Simulation summary

We ran the study of a defect (r2SCAN+rVV10, against HSE06's band edges) on interstitial H in CuHgBe2GaTe5 (C2221) and found that its formation energy of the defect with the Fermi level at mid-gap, under growth conditions that favour it is 1.73 eV. We ran the study of a defect (r2SCAN, against HSE06's band edges) on Fe on Bi's site in Bi2O2Te (I4/mmm) and found that its formation energy of the defect with the Fermi level at mid-gap, under growth conditions that favour it is 1.54 eV.